Simulation summary

1. trigonal ZrPt2S5Se (space group P3m1, trigonal): rVV10 lowest zone-centre optic mode frequency (negative when imaginary) 28.15 1/cm
2. trigonal As2Se3 (space group P-3m1, trigonal): r²SCAN+rVV10 and r²SCAN frequency ω of the strongest infrared-active mode 45 1/cm, maximum IR mode intensity 5594 km/mol, combined IR intensity of all vibrational modes 5771 km/mol, highest LO frequency of the IR-active modes 240 1/cm
3. Ta-Hf-Te-O glass (cation ratio Ta:Hf:Te = 75:7:18): r²SCAN+rVV10 (remark: a learned potential made the glass) mass density 7.419 g/cm³, modulus of elasticity 89.815 GPa, average cation CN 5.443, average distance between bonded atoms 1.976 Å, ΔE_form -2.757 eV atom⁻¹
4. tetragonal Cu2MgMnS4 (copper magnesium manganese sulfide) (space group I-42m, tetragonal): r²SCAN μ_Cu -0.28 Bohr magnetons, μ_Mn 3.62 Bohr magnetons, μ_S -0.10 Bohr magnetons